Computed values

In experiments on ZrO2 (monoclinic, P21/c) at ambient pressure, the linear thermal expansion coefficient is 7.56 10⁻⁶/K and the heat capacity is 56.04 J/(mol K) (298 K). In experiments on ZrO2 (α, P21/c) at ambient pressure, the standard entropy is 12.03 cal/(mol K) (298 K). With PET-OMAD-S (machine-learned potential), we obtain for m-ZrO$_2$ (at 3 GPa) a minimum optical phonon frequency ω$_{min}$ at the Γ point (imaginary modes negative) of 150.4 cm-1, an α$_V$/3 (300 K) of 5.701 ppm/°C, a Gruneisen gamma at room temperature of 0.948, a C$_P$(T = 300 K) of 56.67 J/(mol K) and an entropy at 298.15 K of 49.68 J/(mol K).
With r2SCAN+rVV10, harmonic, we obtain for GeIrSe in P21/c (element: Ge) a r2SCAN first phonon gap ω$_{top}$/ω$_{bottom}$ (no gap = 1) of 1.11, an E$_{ZPE}$ (r2SCAN) of 35.2 meV/atom, a harmonic vibrational entropy at 298 K from r2SCAN of 89.7 J/(mol K), a mean vibration frequency of germanium atoms with the r²SCAN meta-GGA of 217 cm-1, a r²SCAN average force constant of germanium of 223 N/m and an RMS displacement of Ge along one axis at 0 K (r2SCAN) of 0.0354 Å.